Simulation summary

crystal, space group, system, theory, transition level ε(+2/+1) measured from the VBM [eV], transition level ε(+2/+1) measured down from the CBM [eV], transition level ε(+1/0) measured from the VBM [eV], transition level ε(+1/0) measured down from the CBM [eV], transition level ε(0/-2) measured from the VBM [eV], transition level ε(0/-2) measured down from the CBM [eV]
monoclinic ZrO2, P2_1/c, Ti_{Zr}–O_{i} complex, DFT-HSE06, 1.02, 4.19, 1.28, 3.93, 2.36, 2.85